Calculated properties

monoclinic Ti2Te2O5F5 [P21/m]; r2SCAN+U+rVV10; m_n* at 6° to the bc-plane normal: 8.0 m₀; conduction-band effective mass at 6° from the c axis: 21 m₀; b-axis electron effective mass: 24 m₀
trigonal Ga2Rh3Cr [P-3m1]; DFT (r2SCAN); product of resistivity and electron mean free path along the least favourable axis: 34.6 ×10⁻¹⁶ Ω m²
cubic Tl2CoPuCe6 [Fm-3m]; DFT (r2SCAN); magnetic moment per atom: 0.0 μB/atom
trigonal Hf3C2O [P-3m1]; DFT (PBEsol); lowest zone-centre optic mode frequency (negative when imaginary): 93.17 cm^-1
Ca5Y4Ge10 [Cmmm]; DFT (r2SCAN); magnetic moment per atom: 0.0 μB/atom
cubic In2Y6O [Fm-3m]; DFT (r2SCAN); Bader volume averaged over Y sites: 20.6 Å³; Bader volume averaged over In sites: 43.9 Å³; Bader volume averaged over O sites: 13.4 Å³
Nb4W3Mo4 [C2/m]; DFT (r2SCAN); shear modulus G: 99.4 GPa; E-modulus: 263 GPa; transverse contraction ratio: 0.32; ρ_calc: 12 g cm⁻³; bulk modulus under hydrostatic loading: 249 GPa; A^U: 0.36
triclinic WP4O13 [P-1]; hybrid DFT (HSE06); calculated minimum vertical gap between the valence and conduction bands: 3.37 eV; calculated fundamental gap including spin–orbit effects: 3.29 eV; calculated direct gap E_g,dir with spin-orbit coupling included: 3.29 eV
YNiZnGa2 [I-4m2]; DFT (r2SCAN); electric field gradient (EFG) V_zz at yttrium nuclei: 1.36 ×10²¹ V/m²; Y quadrupolar asymmetry parameter η_Q: 0.00; electric field gradient (EFG) V_zz at nickel nuclei: -0.80 ×10²¹ V/m²; Ni quadrupolar asymmetry parameter η_Q: 0.00; Ni quadrupolar coupling constant C_Q (absolute value): 3.13 MHz; position of the highest-frequency peak in the nickel NQR spectrum: 1.57 MHz
CaMnOS [Cmc21]; DFT (r2SCAN); rms displacement of Ca along the a axis at 298 K: 0.088 Å; u_rms(Ca) along b at 298 K: 0.101 Å; rms displacement of Ca along c at 298 K: 0.095 Å; rms displacement of Mn along the a axis at 298 K: 0.104 Å; u_rms(Mn) along b at 298 K: 0.099 Å; rms displacement of Mn along c at 298 K: 0.107 Å
orthorhombic RhPdNiS4 [Imma]; DFT (r2SCAN); electric field gradient (EFG) V_zz at nickel nuclei: -1.74 ×10²¹ V/m²; Ni quadrupolar asymmetry parameter η_Q: 0.69; Ni quadrupolar coupling constant C_Q (absolute value): 6.80 MHz; position of the highest-frequency peak in the nickel NQR spectrum: 3.66 MHz; electric field gradient (EFG) V_zz at rhodium nuclei: -3.11 ×10²¹ V/m²; Rh quadrupolar asymmetry parameter η_Q: 0.01
monoclinic Sr2GeSe2S2 [P21/m]; r2SCAN+rVV10; max. phonon frequency: 416 cm^-1; highest longitudinal-optic mode frequency at the Brillouin zone centre: 416 cm^-1; first moment of the normalized phonon density of states: 161 cm^-1; Θ_D from the first moment of the phonon DOS: 309 K; width of the largest phonon bandgap: 59 cm^-1; zero-point energy: 29.9 meV atom⁻¹
Ra2PoO4 [I4/mmm]; r2SCAN shifted to the HSE06 gap; ordinary-ray index of refraction at a wavelength of 589 nm: 2.32; refractive index n in the crystallographic c direction at λ = 589 nm: 2.36
hexagonal ZnLaSi [P63/mmc], (11-20) slab, 8.3 Å thick layer; hybrid DFT (HSE06); electron work function: 3.4 eV
orthorhombic Pt4MgScSi2 [Amm2]; DFT (r2SCAN); elastic modulus c44: 89.4 GPa; elastic modulus c55: 55.1 GPa; elastic modulus c66: 72.5 GPa
tetragonal Rh5Sc2GeB2 [P4/mbm]; DFT (r2SCAN); n(Ge 4p) per atom summed over filled states: 2.9; occupied Ge 4p band centre relative to E_F: -4.33 eV; n(B 2p) per atom summed over filled states: 2.5; occupied B 2p band centre relative to E_F: -4.62 eV